Computed values

trigonal AlBiGeO6 in P312 / r²SCAN+rVV10 / unit cell volume (9 atoms) 92.52 Å³ / volume per atom 10.28 Å³
Ga3AlSbP3 in Pm / MS-PBEl / unit cell volume (8 atoms) 180.7 Å³ / volume per atom 22.58 Å³
trigonal Sn2TeSe6 in P-31m / r²SCAN+D3(BJ) / unit cell volume 242.6 Å³ / number of formula units Z 1 / volume per atom 26.95 Å³
Pd3B in Pnma / r²SCAN / unit cell volume 203.4 Å³ / number of formula units Z 4 / volume per atom 12.71 Å³
Ba16Zr3Ti12MoO48 in Cm / r²SCAN / unit cell volume 2141 Å³ / number of formula units Z 2
Zr5VC4 in P-3m1 / GGA-PBEsol / unit cell volume (10 atoms) 145.7 Å³
orthorhombic Ta2HfC3 in Cmcm / GGA-PBEsol / unit cell volume (24 atoms) 272.5 Å³
Ga2SbSe in R-3m / HSE / unit cell volume (hexagonal axes) 264.3 Å³ / number of formula units Z 3 / volume per atom 22.03 Å³
monoclinic FeGa2Zr6N3 in C2/m / MACE-MPA-0 (machine-learned potential) / unit cell volume 381.0 Å³ / number of atoms in the cell 24
orthorhombic MgGeN2 in Pna21 / r²SCAN / unit cell volume 187.8 Å³ / number of formula units Z 4
fcc Ag / PET-OMat-S (machine-learned potential) / unit cell volume 71.45 Å³ / number of atoms in the cell 4
tetragonal Tc2MoSi in P4/mmm / GGA-PBEsol / unit cell volume (8 atoms) 110.3 Å³
rhombohedral TiMgLiSbO6 in R3 / r²SCAN+U / unit cell volume (hexagonal axes, Z = 3) 320.7 Å³
Ti2V2Au in I4/mmm / HSE / unit cell volume 152.0 Å³ / number of formula units Z 2
hexagonal NiIr2Ti3Si3 in P-62m / optPBE-vdW / unit cell volume 128.1 Å³ / number of atoms in the cell 9
orthorhombic TiCaSrO4 in Ama2 / r²SCAN / unit cell volume (Z = 4) 419.2 Å³